First-principles data

[vdW-DF2] SnZnSe2 [R3m]: cell volume (hexagonal axes) = 383.4 Å³, number of formula units Z = 3
[WC] AlCaF6 [Fm-3m, No. 225]: unit-cell volume (Z = 4) = 530.0 Å³